Within r2SCAN, CsCaTaO4 in R-3 is found to have a conventional cell volume (hexagonal axes) of 892.9 Å³ and a number of atoms in the cell of 42.
Y$_2$InGaO$_6$ in R3 was studied in PET-MAD-S 1.6 (machine-learned potential), where its conventional cell volume (hexagonal axes) equals 383.7 Å³ and its number of formula units Z equals 3.